compound, space group, method, result
C16H14Cu2I2S2, No. 2, r2SCAN+rVV10, "electrons per atom (filled shells, I 5p) 5.5; band centre from the valence band top (filled shells, I 5p) -2.70 eV"
La3As2 (lanthanum arsenide), No. 166, r2SCAN+rVV10, "electrons per atom (filled shells, La 5d) 2.0; electrons per atom (filled shells, La 4f) 0.1; band centre from the Fermi level (filled shells, La 4f) -1.73 eV; electrons per atom (filled shells, As 4s) 1.5; band centre from the Fermi level (filled shells, As 4s) -10.27 eV; electrons per atom (filled shells, As 4p) 3.7"
KNi2Te3 (potassium nickel telluride), No. 164, r2SCAN+rVV10, "electrons per atom (filled shells, Te 5p) 4.4; band centre from the valence band top (filled shells, Te 5p) -3.23 eV"
La3FeBi intermetallic, No. 160, r2SCAN+rVV10, "electrons per atom (filled shells, Bi 6s) 1.6; band centre from the Fermi level (filled shells, Bi 6s) -11.00 eV; electrons per atom (filled shells, Bi 6p) 3.7; band centre from the Fermi level (filled shells, Bi 6p) -2.61 eV"
CaZn2Sn2 intermetallic, No. 129, DFT (r2SCAN), "electrons per atom (filled shells, Zn 3d) 10; band centre from the Fermi level (filled shells, Zn 3d) -8.05 eV; electrons per atom (filled shells, Sn 5s) 1.7; band centre from the Fermi level (filled shells, Sn 5s) -7.81 eV; electrons per atom (filled shells, Sn 5p) 3.8; band centre from the Fermi level (filled shells, Sn 5p) -3.13 eV"
K6Au2ICl3, No. 12, r2SCAN+rVV10, "electrons per atom (filled shells, K 3p) 6.0; band centre from the valence band top (filled shells, K 3p) -12.68 eV; electrons per atom (filled shells, Au 5d) 9.9; band centre from the valence band top (filled shells, Au 5d) -1.20 eV; electrons per atom (filled shells, I 5p) 5.7; band centre from the valence band top (filled shells, I 5p) -1.21 eV"
KLiO (potassium lithium oxide), No. 64, DFT (r2SCAN), "electrons per atom (filled shells, K 3p) 6.0; band centre from the valence band top (filled shells, K 3p) -13.25 eV; electrons per atom (filled shells, O 2p) 5.5; band centre from the valence band top (filled shells, O 2p) -0.69 eV"
YNi2Al, P63/mmc, DFT (r2SCAN), "electrons per atom (filled shells, Y 4d) 2.1; band centre from the Fermi level (filled shells, Y 4d) -2.39 eV; electrons per atom (filled shells, Ni 3d) 8.9; band centre from the Fermi level (filled shells, Ni 3d) -1.90 eV; electrons per atom (filled shells, Al 3p) 2.5; band centre from the Fermi level (filled shells, Al 3p) -2.95 eV"
La2InGe2 (lanthanum indium germanide), No. 127, DFT (r2SCAN), "electrons per atom (filled shells, La 5d) 2.1; band centre from the Fermi level (filled shells, La 5d) -2.22 eV; electrons per atom (filled shells, La 4f) 0.2; band centre from the Fermi level (filled shells, La 4f) -1.53 eV; electrons per atom (filled shells, In 5s) 1.2; band centre from the Fermi level (filled shells, In 5s) -5.20 eV"
La4PdIn, F-43m, DFT (r2SCAN), "electrons per atom (filled shells, In 5s) 1.1; band centre from the Fermi level (filled shells, In 5s) -5.39 eV; electrons per atom (filled shells, In 5p) 2.1; band centre from the Fermi level (filled shells, In 5p) -1.75 eV"
PdAuAl4 intermetallic, No. 123, DFT (r2SCAN), "electrons per atom (filled shells, Pd 4d) 9.3; band centre from the Fermi level (filled shells, Pd 4d) -4.36 eV; electrons per atom (filled shells, Au 5d) 9.5; band centre from the Fermi level (filled shells, Au 5d) -6.19 eV; electrons per atom (filled shells, Al 3p) 2.1; band centre from the Fermi level (filled shells, Al 3p) -3.56 eV"
h-GaTe, -, r2SCAN+rVV10, "electrons per atom (filled shells, Ga 4s) 1.2; band centre from the valence band top (filled shells, Ga 4s) -7.08 eV; electrons per atom (filled shells, Ga 4p) 1.9; electrons per atom (filled shells, Te 5s) 1.7; band centre from the valence band top (filled shells, Te 5s) -11.55 eV; electrons per atom (filled shells, Te 5p) 4.2"